{"compound": "Ca3 Ni2 Pd7", "space_group": "R3̄m", "method": "r²SCAN", "bulk modulus K [GPa]": 111}
{"compound": "Na3HCl2", "space_group": "P-3m1", "method": "PET-MAD-S 1.6+D3(BJ) (machine-learned potential)", "remark": "without LO-TO splitting", "ω_max(Γ) [cm^-1]": 705}
{"compound": "Al2 Co1", "space_group": "I4/mmm", "method": "optPBE-vdW", "c13 [GPa]": 108.6, "c33 [GPa]": 196.8, "c44 [GPa]": 132.3, "isotropic Poisson ratio (VRH)": 0.309}
{"compound": "ordered Cs₀.₅K₀.₅YbP", "space_group": "P4mm", "system": "temperature: 300 K", "method": "r2SCAN+rVV10", "median vg (heat carriers, lowest-κ direction) [km/s]": 0.99, "κ-weighted median phonon lifetime for transport along the least conductive direction [ps]": 10}
{"compound": "Y6Ru5Ag", "space_group": "Immm", "method": "r²SCAN", "mean atomic volume [Å³/atom]": 20.1}
{"compound": "As4 Ge3", "space_group": "I4̄3d", "system": "using the Zr₃As₄ cell parameters", "method": "r²SCAN", "near-Fermi-level density of states (DOS, window half-width ≈ 0.4 eV) [states/eV per atom]": 0.305}
{"compound": "Zr2V3W", "space_group": "R-3m", "method": "HSE", "near-Fermi-level density of states (DOS, window half-width ≈ 0.4 eV) [states/eV per atom]": 0.988}
{"compound": "La2 Mg1 Zn2", "space_group": "Cmmm", "method": "r²SCAN", "remark": "metallic, and in good metals electrons carry most of the heat", "bulk/shear modulus ratio": 2.43, "P-wave velocity VP [km/s]": 3.31, "speed of sound (transverse waves) [km/s]": 1.70, "Debye-averaged speed of sound [km/s]": 1.91, "T_Debye [K]": 191, "minimal lattice thermal conductivity (k_min) [W/(m·K)]": 0.42}
{"compound": "Cu2 Gd1 O4", "space_group": "C2/c", "system": "temperature: 300 K", "method": "r²SCAN", "single-grain lattice thermal conductivity κl (a axis, 100 nm grain) [W/(m·K)]": 7.2, "lattice thermal conductivity along the b axis within a single 100 nm grain [W/(m·K)]": 8.3, "intragranular κ_lat along the c axis (grain size 100 nm) [W/(m·K)]": 7.2}
{"compound": "Ag2 Cu1 Ga1 Se4", "space_group": "I4̄", "method": "r²SCAN", "elastic modulus c16 [GPa]": -0.7}
{"compound": "W (110) deposited on Al₂SiO₅ (101)", "method": "r2SCAN+rVV10", "interfacial spacing d [Å]": 1.81}
{"compound": "Ag2 Ge1 S2 Te1", "space_group": "Imm2", "system": "Al_Ge, in the growth limit that most favours this defect", "method": "r2SCAN+rVV10 with HSE06 band edges", "midgap formation energy [eV]": 0.86}
{"compound": "VNi15In4", "space_group": "P4/mmm", "method": "r²SCAN", "saturation magnetisation μ_0M_s [T]": 0.13, "Fermi-level spin polarization [%]": -62}
{"compound": "C₁₄H₁₄BrNO", "space_group": "P1̄", "method": "r2SCAN+rVV10", "Vzz(O) [×10²¹ V/m²]": -14.8, "EFG asymmetry (O)": 0.79, "magnitude of the O quadrupole coupling constant [MHz]": 9.14, "highest-frequency O NQR line [MHz]": 2.50, "Vzz(N) [×10²¹ V/m²]": -2.22, "EFG asymmetry (N)": 0.28}
{"compound": "Ir1 Pd2 Te6", "space_group": "C2/m", "method": "r2SCAN+rVV10", "Pd 4d orbital occupancy per atom": 9.1, "centre of gravity of the occupied Pd 4d states with respect to the Fermi energy [eV]": -3.92, "Ir 5d orbital occupancy per atom": 8.1, "centre of gravity of the occupied Ir 5d states with respect to the Fermi energy [eV]": -2.86, "Te 5s orbital occupancy per atom": 1.9, "centre of gravity of the occupied Te 5s states with respect to the Fermi energy [eV]": -11.59}
{"compound": "Al1 Se3 Y1", "space_group": "Cmc2₁", "method": "r2SCAN+rVV10", "average atomic basin volume of yttrium from Bader analysis [Å3]": 15.1, "average atomic basin volume of aluminum from Bader analysis [Å3]": 6.5, "average atomic basin volume of selenium from Bader analysis [Å3]": 38.5}
{"compound": "Lu1 Te3", "space_group": "Cmcm", "method": "r2SCAN+rVV10", "ε1 at 633 nm": -3.7, "imaginary permittivity ε″ at 633 nm": 2.7}
{"compound": "Ce1 Np2 S6 Tl3", "space_group": "C2/m", "method": "r2SCAN+rVV10", "enthalpy of formation [eV per atom]": -1.55}
{"compound": "C1 Fe1 Ti3", "space_group": "Cmcm", "method": "r²SCAN", "plasma frequency ωp [eV]": 1.57, "vF,rms [×10⁵ m/s]": 1.49, "λ × ρ0 [×10⁻¹⁶ Ω m²]": 32.2, "minimum plasma energy ħω_p [eV]": 1.40, "highest plasma frequency ωp in any direction [eV]": 1.75, "ρλ along the most favorable axis [×10⁻¹⁶ Ω m²]": 25.9}
{"compound": "As4 Ca3 Sr2", "space_group": "P2₁/c", "system": "temperature: 300 K", "method": "r2SCAN+rVV10", "single-grain lattice thermal conductivity κl (a axis, 100 nm grain) [W/(m·K)]": 1.2, "lattice thermal conductivity along the b axis within a single 100 nm grain [W/(m·K)]": 1.2, "intragranular κ_lat along the c axis (grain size 100 nm) [W/(m·K)]": 1.3}
{"compound": "Ba1 Ce1 O3", "space_group": "Imma", "system": "conduction electrons", "method": "r2SCAN + spin-orbit coupling", "remark": "The electrons are so heavy that they may hop rather than move in bands, which the calculation assumes", "maximum PF/τ at 300 K [×10¹⁰ W/(m K² s)]": 1.3, "maximum PF/τ at 600 K [×10¹⁰ W/(m K² s)]": 2.3, "maximum PF/τ at 900 K [×10¹⁰ W/(m K² s)]": 3.7}
{"compound": "Ag1 Mg2 Sr1", "space_group": "Cmcm", "method": "r²SCAN", "enthalpy of formation [eV per atom]": -0.20}
{"compound": "O1 Sc3 Zn1(100) slab", "space_group": "Pm3̄m", "system": "terminated by ScZn over Sc₂O and, on the other side, terminated by Sc₂O over ScZn", "method": "r²SCAN", "γ_avg [J m⁻²]": 1.38, "mean direction-averaged surface stress (tensile positive) [N/m]": 1.6}
{"compound": "Cl6 Pd1 Sc1 Tl1", "space_group": "P312", "method": "r2SCAN+rVV10", "energy above hull (E_hull) [meV/atom]": 59, "E_coh per atom [eV per atom]": 3.68, "calculated density [g/cm³]": 3.74, "formation enthalpy with spin-orbit coupling [eV per atom]": -1.560}
{"compound": "LaPd8Ga4", "space_group": "I4/mmm", "method": "r²SCAN", "plasma frequency ωp [eV]": 4.33, "vF,rms [×10⁵ m/s]": 5.00, "λ × ρ0 [×10⁻¹⁶ Ω m²]": 14.7, "minimum plasma energy ħω_p [eV]": 4.15, "highest plasma frequency ωp in any direction [eV]": 4.42, "ρλ along the most favorable axis [×10⁻¹⁶ Ω m²]": 14.7}
{"compound": "Ag2 C1 Sc2", "system": "(112̄0)-oriented film, ~10 Å thick, indexed on the ordered crystal's axes, outermost Sc replaced by Mg", "method": "GGA-PBEsol", "mean nearest-neighbour distance [Å]": 2.367, "z_max − z_min of the atomic positions [Å]": 7.928, "separation between a replacement atom and the closest atom in the rest of the thin film [Å]": 2.132}
{"compound": "Cu2SnSe2S", "space_group": "Cmc21", "method": "r2SCAN + spin-orbit coupling", "remark": "The undoped crystal's own electrons and holes change the coefficient by 10 μV/K or more up to 10¹⁹ per cm³ at 300 K, up to 10²⁰ at 600 K and up to 10²⁰ at 900 K, and the second set's often at heavier doping and lower temperature too. Those values, of which some even have their sign reversed, hang on the gap, and on giving electrons and holes the same relaxation time. r2SCAN usually makes a gap too narrow. HSE06 gives these bands a gap of 0.43 eV", "number density of carriers of each sign without doping at 300 K [cm^-3]": 2.7e+18, "number density of carriers of each sign without doping at 600 K [cm^-3]": 1.4e+19, "number density of carriers of each sign without doping at 900 K [cm^-3]": 5.2e+19}
{"compound": "Ba1 La1 O6 Ru2", "space_group": "P4/mmm", "method": "MS-B86bl", "magnetization M [μB per atom]": 0.30}
{"compound": "Nb3 Se2", "space_group": "I4/mmm", "method": "GGA-PBEsol", "logarithmic average phonon frequency ω_log with spin-orbit coupling [meV]": 17.8, "λL (clean limit, with SOC) [nm]": 55, "ξ0 (clean limit, with SOC) [nm]": 3585, "electron–phonon coupling constant times mean square phonon energy, including spin–orbit coupling [meV²]": 151}
{"compound": "Ag2GaBS4", "space_group": "I-4", "system": "B vacancy, in the growth that favours it most", "method": "r2SCAN with HSE06 band edges", "midgap formation energy [eV]": 1.83}
{"compound": "As1 Se6 Ti2", "space_group": "C2/m", "method": "r2SCAN+rVV10", "modulus of rigidity (G) [GPa]": 16.2, "Young's modulus E [GPa]": 42.1, "transverse contraction ratio": 0.30, "calculated density [g/cm³]": 5.15, "hydrostatic bulk modulus [GPa]": 27.3, "universal anisotropy factor AU": 7.1}
{"compound": "Mo2 O11 V2", "space_group": "R3̄m", "system": "positive charge carriers (holes)", "method": "HSE06 + spin-orbit coupling", "maximum PF/τ at 300 K [×10¹⁰ W/(m K² s)]": 22, "maximum PF/τ at 600 K [×10¹⁰ W/(m K² s)]": 33, "maximum PF/τ at 900 K [×10¹⁰ W/(m K² s)]": 36}